Formula	Symmetry	System	Functional	Result
carbon tetrafluoride phase II	-	at p = 1 GPa	HSE06+BSE	binding energy of the lowest direct exciton 3.380 eV; energy of the lowest bright exciton 9.763 eV; refractive index at 589 nm with excitons 1.364
shcherbinaite (vanadium(V) oxide)	-	-	HSE06+BSE	binding energy of the lowest direct exciton 1.209 eV; energy of the lowest bright exciton 2.989 eV
Ca5B3O9F	Cm	at 2 GPa	HSE06+BSE	binding energy of the lowest direct exciton 0.860 eV; refractive index at 589 nm with excitons 1.750
monoclinic C4H4O2	P2_1	-	HSE06+BSE	binding energy of the lowest direct exciton 2.821 eV; energy of the lowest bright exciton 3.671 eV
Ruddlesden-Popper strontium orthotitanate	I4/mmm	-	HSE06+BSE	binding energy of the lowest direct exciton 0.511 eV; energy of the lowest bright exciton 3.160 eV; refractive index at 589 nm with excitons 2.246
monoclinic K4HClBr2	P2/m	(001)-plane biaxial strain: +2.25%	HSE06+BSE	binding energy of the lowest direct exciton 1.541 eV; energy of the lowest bright exciton 3.414 eV; refractive index at 589 nm with excitons 1.861
monoclinic ordered CsK1.5Na0.5H2F	C2	(001)-plane biaxial strain: +1.5%	HSE06+BSE	binding energy of the lowest direct exciton 1.027 eV; energy of the lowest bright exciton 3.249 eV; refractive index at 589 nm with excitons 1.865
monoclinic cesium tetrafluoroantimonate(III)	C2	-	HSE06+BSE	binding energy of the lowest direct exciton 1.690 eV; energy of the lowest bright exciton 3.988 eV; refractive index at 589 nm with excitons 1.723